TaNb2Os3Rh6 (C2/m)
functional: PET-OMAD-S (machine-learned potential)
bulk modulus B_0: 276 GPa

rhombohedral Tl6TeO6 (No. 148), (11-20) face, terminated by Tl over O, from the bulk band edges
functional: hybrid DFT (HSE06)
surface IP: 5.06 eV

tetragonal Mg2HgCdS4 (No. 121), paired Cd-on-Hg and Hg-on-Cd antisites, charge: 0
functional: DFT (r2SCAN)
total energy change on exchanging the positions of two nearby atoms: 0.00 eV

tetragonal Al2BiSb (No. 115)
functional: Boltzmann equation in r²SCAN+rVV10
relative coherence contribution to the lattice thermal conductivity at room temperature (BTE, r2SCAN): 0.00 %
max-to-min anisotropy ratio of the phonon thermal conductivity at room temperature from r²SCAN BTE calculations: 1.29
smallest principal value of the lattice thermal conductivity tensor at room temperature from the Boltzmann transport equation with r²SCAN: 20.34 W/(m K)
mean relative phonon linewidth at room temperature (BTE, r2SCAN): 0.30 %
isotropically averaged lattice contribution to the thermal conductivity at room temperature (vdW-corrected r2SCAN): 24.3 W/(m K)

rhombohedral CoPt4 (No. 166)
functional: r²SCAN + SOC
magnetocrystalline anisotropy K: 5.12 MJ/m³
magnetocrystalline anisotropy energy: 2.3 meV per magnetic atom

rhombohedral BaSr4In2 (No. 166)
functional: DFT (r2SCAN)
principal EFG component V_zz at the Ba site: 0.82 ×10²¹ V/m²
asymmetry parameter η of the Ba EFG tensor: 0.00
magnitude of e²qQ/h at the Ba site: 4.67 MHz
maximum barium nuclear quadrupole resonance (NQR) frequency: 2.33 MHz
principal EFG component V_zz at the In site: 0.20 ×10²¹ V/m²
asymmetry parameter η of the In EFG tensor: 0.00

BaSr2CaSb2O (I4mm), holes
functional: HSE06 + SOC
thermoelectric power at 600 K and a carrier density of 1e+18 cm⁻³: 515 μV K⁻¹
thermoelectric power at 600 K and a carrier density of 1e+19 cm⁻³: 318 μV K⁻¹
thermoelectric power at 600 K and a carrier density of 1e+20 cm⁻³: 138 μV K⁻¹
thermoelectric power at 600 K and a carrier density of 1e+21 cm⁻³: 45 μV K⁻¹

C16H14ClNO4 (P-1)
functional: r²SCAN+rVV10
effective mass of holes at an angle of 29° to [011]: 8.7 m0
effective mass of holes at an angle of 17° to [11−1]: 19 m0

FeCr2O4 (I41/amd)
functional: r²SCAN+U
elastic constant C11: 302 GPa
elastic constant C12: 111 GPa
elastic constant C13: 158 GPa
elastic constant C33: 286 GPa
elastic constant C44: 93.2 GPa
elastic constant C66: 39.3 GPa

WPt3 (P63/mmc)
functional: DFT (r2SCAN)
computed band-gap energy: 0.00 eV

CaLaY2Se4 (P2/m)
functional: r²SCAN+rVV10
luminous transmittance T_lum for a 10 nm thin film: 79 %
width of the hyperbolic region: 0.00 eV
mean ε2 over 800–2500 nm (interband only, no Drude term): 10

Tl/β-Ga2O3(010) metal-semiconductor junction
functional: DFT (r2SCAN)
interface energy: 1.51 J/m2

P6/mmm La10Si8O3(10-10) deposited on R3m MoS2(0001)
functional: r²SCAN+rVV10
shortest film–substrate distance: 2.80 Å
interface dipole potential step ΔV: -2.34 eV

monoclinic YAl3N4 (No. 8), Mg_Y
functional: DD-RSH-CAM
luminescence band width at room temperature for capture of an electron by the defect with charge 0: 0.62 eV

tetragonal La2Ni3ZnGe4 (No. 115)
functional: DFT (r2SCAN)
unscreened Drude plasma frequency ħω_p: 4.42 eV
minimum Drude plasma frequency over polarization directions: 3.06 eV
lowest-energy plasmon: 15.03 eV
solar absorptivity of the opaque material: 46 %
luminous transmittance T_lum for a 10 nm thin film: 32 %
width of the hyperbolic region: 0.00 eV

ScPtGaAl (Cmc21)
functional: DFT (r2SCAN)
principal EFG component V_zz at the Sc site: -3.62 ×10²¹ V/m²
asymmetry parameter η of the Sc EFG tensor: 0.85
magnitude of e²qQ/h at the Sc site: 19.3 MHz
maximum scandium nuclear quadrupole resonance (NQR) frequency: 3.81 MHz
principal EFG component V_zz at the Ga site: 2.72 ×10²¹ V/m²
asymmetry parameter η of the Ga EFG tensor: 0.30

monoclinic Lu2TaNbSe8 (No. 5)
functional: DFT-PBEsol
mean atomic volume: 23.2 Å³ per atom

Zr2RhPt3Si4 (P-4m2)
functional: DFT (r2SCAN)
average Bader charge of Zr: 1.75 e
average Bader charge of Rh: -0.84 e
average Bader charge of Pt: -2.10 e
average Bader charge of Si: 0.91 e

hexagonal Ac2Zn6Si3 (No. 189)
functional: DFT (r2SCAN)
D(E_F) with spin-orbit interaction: 0.10 per eV per atom

Cd3ZnS3Te (P1), Ag substituting for Cd (site 2 of 6), 1 in 12
functional: PET-OMat-S (machine-learned potential)
energy of substitution: 1.07 eV

rhombohedral BiRuF6 (No. 148)
functional: MS-PBEl
remark: doubtful: it includes the strain energy of another functional's geometry
ΔH_f: -1.79 eV/atom

witherite (BaCO3) (Pnma), at 300 K
functional: DFT (r2SCAN)
C_V/V: 1.80 MJ/(m³ K)

TaIr3Al2 (P4/mmm)
functional: hybrid DFT (HSE06)
remark: without LO-TO splitting
top zone-centre optical mode: 425 cm-1

monoclinic Sb3AsTe6 (No. 11)
functional: r²SCAN+D4 with independent particles and HSE06's gap, where absorption reaches 1 per μm
remark: by direct transitions alone, 0.22 eV above the indirect gap
threshold energy hν for an absorption coefficient of 1 per micron: 0.56 eV